DFT results

Compound & Symmetry & Method & Work function of the layer [eV] & Layer thickness d (between outermost atomic centres) [angstrom] & Relaxation strain of the exfoliated layer [%] & Center-to-center distance between adjacent layers in the bulk [angstrom] & Minimum interatomic separation between neighbouring layers [angstrom] \\
\hline
Ca3Cu2Ge2P4 & P-3m1 & r2SCAN+rVV10 & 3.85 & 14.07 & -0.2 & 16.87 & 3.62 \\